Simulation summary

La₂Fe₂C₂N (C2/m, monoclinic) | r2SCAN | energy above the convex hull: 196 meV atom⁻¹ | E_coh per atom: 5.70 eV/atom | density of states at the Fermi level: 0.26 per eV per atom | bare Sommerfeld coefficient: 4.34 mJ/(mol K²) | mass density: 7.11 g/cc
FePdAu (C2/m, monoclinic) | r2SCAN | energy above the convex hull: 59 meV atom⁻¹ | E_coh per atom: 4.11 eV/atom | density of states at the Fermi level: 0.43 per eV per atom | bare Sommerfeld coefficient: 3.03 mJ/(mol K²) | mass density: 13.1 g/cc | heat of formation with spin-orbit effects included: -0.057 eV/atom
Hf₂Ni₃IrSi₄ (P4̄m2, tetragonal) | r2SCAN | energy above the convex hull: 21 meV atom⁻¹ | E_coh per atom: 6.06 eV/atom | density of states at the Fermi level: 0.30 per eV per atom | bare Sommerfeld coefficient: 7.0 mJ/(mol K²) | mass density: 10.12 g/cc | heat of formation with spin-orbit effects included: -0.809 eV/atom
ScTiRh₂ (P4/mmm, tetragonal) | r2SCAN | energy above the convex hull: 47 meV atom⁻¹ | E_coh per atom: 5.80 eV/atom | density of states at the Fermi level: 0.93 per eV per atom | bare Sommerfeld coefficient: 8.72 mJ/(mol K²) | mass density: 7.94 g/cc
AgAu₃Sn₃ (R3̄, rhombohedral) | r2SCAN | energy above the convex hull: 59 meV atom⁻¹ | E_coh per atom: 3.33 eV/atom | density of states at the Fermi level: 0.34 per eV per atom | bare Sommerfeld coefficient: 5.60 mJ/(mol K²) | mass density: 10.58 g/cc | heat of formation with spin-orbit effects included: -0.056 eV/atom
Ta₂CTeSe (P3m1, trigonal) | r²SCAN+rVV10 | energy above the convex hull: 0.0 meV atom⁻¹ | E_coh per atom: 6.66 eV/atom | density of states at the Fermi level: 0.19 per eV per atom | bare Sommerfeld coefficient: 2.25 mJ/(mol K²) | mass density: 10.48 g/cc | heat of formation with spin-orbit effects included: -0.740 eV/atom
CoNi₆Sb (P4/mmm, tetragonal) | r2SCAN | energy above the convex hull: 54 meV atom⁻¹ | E_coh per atom: 4.42 eV/atom | density of states at the Fermi level: 0.81 per eV per atom | bare Sommerfeld coefficient: 15.36 mJ/(mol K²) | mass density: 9.51 g/cc | heat of formation with spin-orbit effects included: -0.015 eV/atom
Rh2AgZn9 (P4/mmm) | r2SCAN | energy above the convex hull: 30 meV atom⁻¹ | E_coh per atom: 2.50 eV/atom | density of states at the Fermi level: 0.29 per eV per atom | bare Sommerfeld coefficient: 8.2 mJ/(mol K²) | mass density: 8.99 g/cc
Nb₄AuSnC₂ (P6̄m2, hexagonal) | r2SCAN | energy above the convex hull: 3 meV atom⁻¹ | E_coh per atom: 6.43 eV/atom | density of states at the Fermi level: 0.46 per eV per atom | bare Sommerfeld coefficient: 8.72 mJ/(mol K²) | mass density: 9.56 g/cc | heat of formation with spin-orbit effects included: -0.483 eV/atom
MgPt4Zn2Ge (P4/mmm) | r2SCAN | energy above the convex hull: 80 meV atom⁻¹ | E_coh per atom: 4.50 eV/atom | density of states at the Fermi level: 0.24 per eV per atom | bare Sommerfeld coefficient: 4.48 mJ/(mol K²) | mass density: 14.22 g/cc | heat of formation with spin-orbit effects included: -0.557 eV/atom
YCoIn₄ (Pmma, orthorhombic) | r2SCAN | energy above the convex hull: 104 meV atom⁻¹ | E_coh per atom: 3.33 eV/atom | density of states at the Fermi level: 0.21 per eV per atom | bare Sommerfeld coefficient: 3.00 mJ/(mol K²) | mass density: 7.76 g/cc
SrCa₁₄Y (Amm2, orthorhombic) | r2SCAN | energy above the convex hull: 30 meV atom⁻¹ | E_coh per atom: 2.16 eV/atom | density of states at the Fermi level: 0.76 per eV per atom | bare Sommerfeld coefficient: 28.8 mJ/(mol K²) | mass density: 1.77 g/cc
Sc3I7Cl (Cm) | r²SCAN+rVV10 | energy above the convex hull: 29 meV atom⁻¹ | E_coh per atom: 3.70 eV/atom | density of states at the Fermi level: 0.38 per eV per atom | bare Sommerfeld coefficient: 9.8 mJ/(mol K²) | mass density: 4.56 g/cc | heat of formation with spin-orbit effects included: -1.491 eV/atom
Sr₂CoOsO₆ (P1̄, triclinic) | r²SCAN+U | energy above the convex hull: 0.0 meV atom⁻¹ | density of states at the Fermi level: 0.15 per eV per atom | bare Sommerfeld coefficient: 3.6 mJ/(mol K²) | mass density: 7.03 g/cc | heat of formation with spin-orbit effects included: -2.182 eV/atom
Na₂Tl₂IrO₆ (C2/m, monoclinic) | r2SCAN | energy above the convex hull: 37 meV atom⁻¹ | E_coh per atom: 3.89 eV/atom | density of states at the Fermi level: 0.25 per eV per atom | bare Sommerfeld coefficient: 6.5 mJ/(mol K²) | mass density: 7.90 g/cc | heat of formation with spin-orbit effects included: -1.107 eV/atom
Co3Te4 (C2/m) | r2SCAN | energy above the convex hull: 52 meV atom⁻¹ | E_coh per atom: 3.41 eV/atom | density of states at the Fermi level: 0.34 per eV per atom | bare Sommerfeld coefficient: 5.60 mJ/(mol K²) | mass density: 8.00 g/cc | heat of formation with spin-orbit effects included: -0.085 eV/atom
Gd₂Co₂Al (Immm, orthorhombic) | r2SCAN | energy above the convex hull: 32 meV atom⁻¹ | E_coh per atom: 4.45 eV/atom | density of states at the Fermi level: 0.76 per eV per atom | bare Sommerfeld coefficient: 8.90 mJ/(mol K²) | mass density: 7.94 g/cc
NbPd5Pt6 (Immm) | r2SCAN | energy above the convex hull: 0.0 meV atom⁻¹ | E_coh per atom: 5.38 eV/atom | density of states at the Fermi level: 1.11 per eV per atom | bare Sommerfeld coefficient: 31.6 mJ/(mol K²) | mass density: 16.33 g/cc | heat of formation with spin-orbit effects included: -0.292 eV/atom
La₅GeBi₄ (I4/m, tetragonal) | r²SCAN+rVV10 | energy above the convex hull: 66 meV atom⁻¹ | E_coh per atom: 4.71 eV/atom | density of states at the Fermi level: 0.55 per eV per atom | bare Sommerfeld coefficient: 13.0 mJ/(mol K²) | mass density: 7.58 g/cc | heat of formation with spin-orbit effects included: -1.183 eV/atom
LaScNi2P2 (P-3m1) | r2SCAN | energy above the convex hull: 22 meV atom⁻¹ | E_coh per atom: 5.26 eV/atom | density of states at the Fermi level: 0.34 per eV per atom | bare Sommerfeld coefficient: 4.80 mJ/(mol K²) | mass density: 6.01 g/cc
Sr₂Ag₆GaAl (C2/m, monoclinic) | r2SCAN | energy above the convex hull: 103 meV atom⁻¹ | E_coh per atom: 2.91 eV/atom | density of states at the Fermi level: 0.31 per eV per atom | bare Sommerfeld coefficient: 7.3 mJ/(mol K²) | mass density: 6.42 g/cc
LaRh2GeP (P4/nmm) | r2SCAN | energy above the convex hull: 22 meV atom⁻¹ | E_coh per atom: 5.50 eV/atom | density of states at the Fermi level: 0.56 per eV per atom | bare Sommerfeld coefficient: 6.60 mJ/(mol K²) | mass density: 8.47 g/cc
Sr5P9 (Fdd2) | r2SCAN | energy above the convex hull: 29 meV atom⁻¹ | E_coh per atom: 3.79 eV/atom | density of states at the Fermi level: 0.24 per eV per atom | bare Sommerfeld coefficient: 8.0 mJ/(mol K²) | mass density: 3.46 g/cc
BaAu₂Ge₂ (P4/nmm, tetragonal) | r2SCAN | energy above the convex hull: 8 meV atom⁻¹ | E_coh per atom: 3.85 eV/atom | density of states at the Fermi level: 0.41 per eV per atom | bare Sommerfeld coefficient: 4.85 mJ/(mol K²) | mass density: 9.88 g/cc | heat of formation with spin-orbit effects included: -0.542 eV/atom